Computed values

Q: What does GGA-PBEsol give for MgPd2Ga in Fm-3m?
A: The cell volume is 235.2 Å³ and the number of formula units Z is 4.

Task: estimate the r²SCAN result for kyawthuite (BiSbO4) in C2/c.
Answer: cell volume 315.4 Å³, number of formula units Z 4 and volume per atom 13.14 Å³

Q: What does r²SCAN give for TiRh18Zn10B8 in P4/mbm, tetragonal?
A: The cell volume is 900.6 Å³ and the number of atoms in the cell is 74.

Task: estimate the HSEsol result for W3Mo5 in Fmmm, orthorhombic.
Answer: cell volume 489.7 Å³, number of formula units Z 4 and volume per atom 15.30 Å³

Q: What does GFN1-xTB (tight binding) give for Sn6O in P-31c, trigonal?
A: The cell volume is 251.2 Å³ and the number of formula units Z is 2.

Q: What does r²SCAN give for CsCaZrF7 in Cmcm?
A: The cell volume (Z = 4) is 677.6 Å³.

Q: What does PET-OMAD-S (machine-learned potential) give for GeSb2S2Te2 in Imm2, orthorhombic?
A: The cell volume is 381.7 Å³ and the number of atoms in the cell is 14.

Q: What does HSE give for Si5C3 in R3m, rhombohedral?
A: The cell volume (hexagonal axes, 24 atoms) is 294.3 Å³ and the volume per atom is 12.26 Å³.

Q: What does r²SCAN+U give for BiMgVO5 in P21/c?
A: The cell volume is 445.4 Å³, the number of formula units Z is 4 and the volume per atom is 13.92 Å³.

Q: What does r²SCAN give for FeB2 in P63/mmc?
A: The cell volume (Z = 2) is 45.54 Å³ and the volume per atom is 7.590 Å³.

Q: What does r²SCAN give for ScNiGa in Pnma?
A: The cell volume (Z = 4) is 186.4 Å³ and the volume per atom is 15.53 Å³.

Q: What does rev-vdW-DF2 give for SbSe2 in P-3m1, trigonal?
A: The cell volume is 77.27 Å³ and the number of formula units Z is 1.

Q: What does r²SCAN give for ZnCdI4 in P2221, orthorhombic?
A: The cell volume is 495.3 Å³, the number of formula units Z is 2 and the volume per atom is 41.28 Å³.

Q: What does rev-vdW-DF2 give for CdSn5O6 in Pm, monoclinic?
A: The cell volume (12 atoms) is 213.2 Å³ and the volume per atom is 17.77 Å³.

Task: estimate the GGA-PBEsol result for InN.
Answer: cell volume (4 atoms) 61.34 Å³

Q: What does r²SCAN give for Li3Ta2NbIr3Ga3 in P3m1, trigonal?
A: The cell volume (12 atoms) is 172.0 Å³.

Task: estimate the GGA-PBE result for RbAlF4 in P-4, tetragonal.
Answer: cell volume (Z = 3) 348.7 Å³ and volume per atom 19.37 Å³

Task: estimate the PET-OMat-S (machine-learned potential) result for Pt2GeSi in Pmn21, orthorhombic.
Answer: cell volume 128.5 Å³, number of formula units Z 2 and volume per atom 16.07 Å³

Task: estimate the r²SCAN+U result for RaSr3Mn4O12 in P-6m2, hexagonal.
Answer: cell volume (Z = 1) 243.4 Å³

Q: What does GGA-PBEsol give for OsRuAs4 in P2/m?
A: The cell volume (6 atoms) is 100.4 Å³ and the volume per atom is 16.73 Å³.

Task: estimate the r²SCAN result for SbBrF2 in Pca21, orthorhombic.
Answer: cell volume (Z = 4) 376.0 Å³

Q: What does r²SCAN give for In2Ga3P3S3 in Pmm2, orthorhombic?
A: The cell volume is 255.3 Å³, the number of formula units Z is 1 and the volume per atom is 23.21 Å³.

Task: estimate the r²SCAN result for BaNi5Si3 in Cmcm, orthorhombic.
Answer: cell volume 525.2 Å³ and number of formula units Z 4

Q: What does r²SCAN give for Cu2B2S3Se in C2?
A: The cell volume is 235.5 Å³ and the number of atoms in the cell is 16.